Simulation summary

When La6MgCo2 (space group Immm) is calculated with DFT (r2SCAN), the energy above hull is 31 meV/atom, the cohesive energy is 3.90 eV/atom, the states at Fermi level is 1.14 per eV per atom, the unenhanced Sommerfeld coefficient is 24.30 mJ/(mol K²) and the density is 6.11 g/cm³.
We ran DFT (r2SCAN) on LaHfRh (space group P4/nmm) and found that its energy above hull is 0.0 meV/atom, its cohesive energy is 5.89 eV/atom, its states at Fermi level is 0.99 per eV per atom, its unenhanced Sommerfeld coefficient is 6.99 mJ/(mol K²), its density is 9.58 g/cm³ and its formation energy with spin-orbit coupling is -0.645 eV/atom.
When MgAu12In3 (space group P4/mmm) is calculated with DFT (r2SCAN), the energy above hull is 27 meV/atom, the cohesive energy is 3.31 eV/atom, the states at Fermi level is 0.32 per eV per atom, the unenhanced Sommerfeld coefficient is 12.0 mJ/(mol K²), the density is 15.64 g/cm³ and the formation energy with spin-orbit coupling is -0.185 eV/atom.
We ran r2SCAN+rVV10 on Tl3ScPu3S8 (space group R-3m) and found that its energy above hull is 28 meV/atom, its cohesive energy is 4.72 eV/atom, its states at Fermi level is 0.52 per eV per atom, its unenhanced Sommerfeld coefficient is 18.3 mJ/(mol K²), its density is 6.70 g/cm³ and its formation energy with spin-orbit coupling is -1.553 eV/atom.
We ran DFT (r2SCAN) on Y2AuSe (space group Cmcm) and found that its energy above hull is 4 meV/atom, its cohesive energy is 5.05 eV/atom, its states at Fermi level is 0.47 per eV per atom, its unenhanced Sommerfeld coefficient is 4.44 mJ/(mol K²), its density is 7.80 g/cm³ and its formation energy with spin-orbit coupling is -1.525 eV/atom.
We ran DFT (r2SCAN) on CoGa2Al6 (space group Immm) and found that its energy above hull is 16 meV/atom, its cohesive energy is 3.71 eV/atom, its states at Fermi level is 0.20 per eV per atom, its unenhanced Sommerfeld coefficient is 4.23 mJ/(mol K²) and its density is 3.92 g/cm³.
When Sc2CrRe3 (space group R-3m) is calculated with DFT (r2SCAN), the energy above hull is 19 meV/atom, the cohesive energy is 5.96 eV/atom, the states at Fermi level is 0.48 per eV per atom, the unenhanced Sommerfeld coefficient is 6.78 mJ/(mol K²), the density is 11.55 g/cm³ and the formation energy with spin-orbit coupling is -0.259 eV/atom.
When SrMg2Ir4Si4 (space group I-42m) is calculated with DFT (r2SCAN), the energy above hull is 59 meV/atom, the cohesive energy is 5.55 eV/atom, the states at Fermi level is 0.40 per eV per atom, the unenhanced Sommerfeld coefficient is 10.3 mJ/(mol K²), the density is 8.59 g/cm³ and the formation energy with spin-orbit coupling is -0.774 eV/atom.
We ran DFT (r2SCAN) on HfRhIn (space group P-62m) and found that its energy above hull is 46 meV/atom, its cohesive energy is 5.41 eV/atom, its states at Fermi level is 0.46 per eV per atom, its unenhanced Sommerfeld coefficient is 3.24 mJ/(mol K²), its density is 11.92 g/cm³ and its formation energy with spin-orbit coupling is -0.676 eV/atom.
We ran r2SCAN+rVV10 on Cr2TaTe6 (space group C2/m) and found that its energy above hull is 21 meV/atom, its cohesive energy is 3.81 eV/atom, its states at Fermi level is 0.30 per eV per atom, its unenhanced Sommerfeld coefficient is 6.39 mJ/(mol K²), its density is 7.03 g/cm³ and its formation energy with spin-orbit coupling is -0.388 eV/atom.
We ran DFT (r2SCAN) on Zr11Co4Cu9 (space group Cmmm) and found that its energy above hull is 66 meV/atom, its cohesive energy is 5.01 eV/atom, its states at Fermi level is 0.77 per eV per atom, its unenhanced Sommerfeld coefficient is 43.9 mJ/(mol K²) and its density is 7.60 g/cm³.
We ran DFT (r2SCAN) on Ca3EuTi4O12 (space group Pm) and found that its energy above hull is 0.0 meV/atom, its cohesive energy is 6.51 eV/atom, its states at Fermi level is 0.14 per eV per atom, its unenhanced Sommerfeld coefficient is 6.6 mJ/(mol K²) and its density is 4.81 g/cm³.
When ScRh3Si7 (space group R-3c) is calculated with DFT (r2SCAN), the energy above hull is 2 meV/atom, the cohesive energy is 5.48 eV/atom, the states at Fermi level is 0.13 per eV per atom, the unenhanced Sommerfeld coefficient is 3.3 mJ/(mol K²) and the density is 5.69 g/cm³. Experiment gives it a density of 5.706 g/cm³ (from lattice constants, X-ray diffraction).
When Cu2PdSiS4 (space group I-42m) is calculated with DFT (r2SCAN), the energy above hull is 88 meV/atom, the cohesive energy is 4.01 eV/atom, the states at Fermi level is 0.44 per eV per atom, the unenhanced Sommerfeld coefficient is 8.32 mJ/(mol K²) and the density is 4.51 g/cm³.
When GdNiSb2 (space group P4/nmm) is calculated with DFT (r2SCAN), the energy above hull is 54 meV/atom, the cohesive energy is 4.19 eV/atom, the states at Fermi level is 0.55 per eV per atom, the unenhanced Sommerfeld coefficient is 5.20 mJ/(mol K²), the density is 8.45 g/cm³ and the formation energy with spin-orbit coupling is -0.748 eV/atom.
We ran r2SCAN+U on Sr2Ca2CoFe3O12 (space group Pm) and found that its energy above hull is 45 meV/atom, its states at Fermi level is 0.13 per eV per atom, its unenhanced Sommerfeld coefficient is 6.0 mJ/(mol K²) and its density is 5.05 g/cm³.
When V4MoRu3 (space group Pmmm) is calculated with DFT (r2SCAN), the energy above hull is 8 meV/atom, the cohesive energy is 5.71 eV/atom, the states at Fermi level is 0.90 per eV per atom, the unenhanced Sommerfeld coefficient is 17.04 mJ/(mol K²) and the density is 9.21 g/cm³.
We ran DFT (r2SCAN) on La7Ru3 (space group Pnma) and found that its energy above hull is 3 meV/atom, its cohesive energy is 4.94 eV/atom, its states at Fermi level is 0.83 per eV per atom, its unenhanced Sommerfeld coefficient is 19.4 mJ/(mol K²) and its density is 7.11 g/cm³.
When Ba8PdGa2 (space group C2/m) is calculated with r2SCAN+rVV10, the energy above hull is 38 meV/atom, the cohesive energy is 2.84 eV/atom, the states at Fermi level is 0.63 per eV per atom, the unenhanced Sommerfeld coefficient is 16.3 mJ/(mol K²) and the density is 4.17 g/cm³.
We ran DFT (r2SCAN) on La2IrZn3Ge4 (space group P-4m2) and found that its energy above hull is 97 meV/atom, its cohesive energy is 4.05 eV/atom, its states at Fermi level is 0.45 per eV per atom, its unenhanced Sommerfeld coefficient is 10.6 mJ/(mol K²), its density is 8.19 g/cm³ and its formation energy with spin-orbit coupling is -0.557 eV/atom.
We ran DFT (r2SCAN) on Ag5Al6 (space group Cm) and found that its energy above hull is 48 meV/atom, its cohesive energy is 3.25 eV/atom, its states at Fermi level is 0.29 per eV per atom, its unenhanced Sommerfeld coefficient is 7.5 mJ/(mol K²) and its density is 6.44 g/cm³.
When AgSn5Sb4 (space group I4/mmm) is calculated with r2SCAN+rVV10, the energy above hull is 76 meV/atom, the cohesive energy is 3.10 eV/atom, the states at Fermi level is 0.46 per eV per atom, the unenhanced Sommerfeld coefficient is 10.8 mJ/(mol K²), the density is 7.18 g/cm³ and the formation energy with spin-orbit coupling is 0.066 eV/atom.
We ran DFT (r2SCAN) on SrGeN (space group P4/nmm) and found that its energy above hull is 56 meV/atom, its cohesive energy is 4.17 eV/atom, its states at Fermi level is 0.20 per eV per atom, its unenhanced Sommerfeld coefficient is 1.44 mJ/(mol K²) and its density is 5.19 g/cm³.
We ran DFT (r2SCAN) on La2NiIrGa (space group P4/nmm) and found that its energy above hull is 51 meV/atom, its cohesive energy is 5.13 eV/atom, its states at Fermi level is 0.69 per eV per atom, its unenhanced Sommerfeld coefficient is 8.10 mJ/(mol K²), its density is 8.42 g/cm³ and its formation energy with spin-orbit coupling is -0.614 eV/atom.